Simulation summary

Ba3Cu2Mn4S8 (C2/m)
functional: DFT (r2SCAN)
largest atomic moment: 3.97 μB
magnetisation: 0.00 T
lead of parallel spins over the best other order: -154 meV per magnetic atom